Simulation summary

Task: estimate the SevenNet-0 (machine-learned potential) result for tetragonal RuCoPtIr [P4mm].
Answer: conventional cell volume (4 atoms) 56.79 Å³

Q: What does r²SCAN give for monoclinic InGa2AsSb2 [Cm]?
A: The conventional cell volume (12 atoms) is 344.0 Å³.

Task: estimate the PBE+D3(BJ) result for TaWS2Se2 [P-6m2].
Answer: conventional cell volume 115.8 Å³ and number of atoms in the cell 6

Q: What does r2SCAN+rVV10 give for trigonal ordered ZnSe0.5S0.5 [P3m1]?
A: The conventional cell volume is 83.52 Å³, the number of atoms in the cell is 4 and the volume per atom is 20.88 Å³.

Q: What does r²SCAN give for Pd2AgCu2In [P-6m2]?
A: The conventional cell volume is 91.25 Å³, the number of atoms in the cell is 6 and the volume per atom is 15.21 Å³.

Q: What does r²SCAN give for BaSr3AsSbBr2 [Pm]?
A: The conventional cell volume is 293.1 Å³ and the number of formula units Z is 1.

Task: estimate the PET-OMat-S (machine-learned potential) result for orthorhombic ZrGeSi [F222].
Answer: conventional cell volume 421.4 Å³, number of atoms in the cell 24 and volume per atom 17.56 Å³

Task: estimate the HSEsol result for tetragonal BiCu16Ga8Al7Te32 [P-4].
Answer: conventional cell volume 1736 Å³ and number of atoms in the cell 64

Task: estimate the r²SCAN result for tetragonal Pb2HfTiO6 [P4/mmm].
Answer: conventional cell volume 131.4 Å³, number of formula units Z 1 and volume per atom 13.14 Å³

Q: What does HISS give for antifluorite Be2Si?
A: The conventional cell volume is 146.4 Å³ and the number of formula units Z is 4.

Task: estimate the PET-OMat-S (machine-learned potential) result for orthorhombic Si2N2O (disilicon dinitride oxide) [Cmc2_1].
Answer: conventional cell volume (Z = 4) 243.3 Å³

Q: What does r²SCAN give for hexagonal Ba2YMgSb3 [P6_3/mmc]?
A: The conventional cell volume (14 atoms) is 505.8 Å³.

Task: estimate the r²SCAN result for hexagonal Ta8N9 [P6_3/mcm].
Answer: conventional cell volume (Z = 2) 370.6 Å³

Q: What does r²SCAN give for ReOs6 [P63/m]?
A: The conventional cell volume (14 atoms) is 197.3 Å³.

Task: estimate the SevenNet-0 (machine-learned potential) result for trigonal CaSnMoO6 [P312].
Answer: conventional cell volume (9 atoms) 124.2 Å³

Q: What does LDA give for trigonal tellurium [P3_221]?
A: The conventional cell volume (3 atoms) is 92.87 Å³.